First-principles data

compound, space group, method, remark, E_f [eV atom⁻¹]
Cs7Fe4S8, Cc, r²SCAN+rVV10, -, -1.15
Ti5Pd, Cmmm, DFT (LDA), doubtful: it includes the strain energy of another functional's geometry, -0.19
SnGe6Se8, "R-3, rhombohedral", r²SCAN+rVV10, -, -0.20
Sc2CuSi2, "P4/mbm, tetragonal", DFT-HSE06, -, -0.72